Calculations on NbCoNi (Cmcm, no. 63) with r2SCAN meta-GGA yield a Nb 4d PDOS at EF (states/eV/Nb atom) of 0.48, a Co 3d PDOS at EF (states/eV/Co atom) of 0.36 and a Ni 3d PDOS at EF (states/eV/Ni atom) of 0.43.